Simulation summary

PBEsol gives cubic TaCo2Ga (Fm-3m, cubic) (biaxially strained by -2.4% in the (001) plane) an electronic DOS in a window of about ±0.2 eV centered on the Fermi energy of 0.646 states/eV per atom, a mean magnitude of the group velocity on the Fermi surface of 2.541 10⁵ m/s, a spin polarisation near the Fermi level of 5.51 %, a largest local magnetic moment (spin contribution) of 0.809 μ_B, an energy difference ΔE with respect to the unstrained lattice of 9.697 meV atom⁻¹ and an avg. in-plane stress (+ = tension) of -2.873 GPa.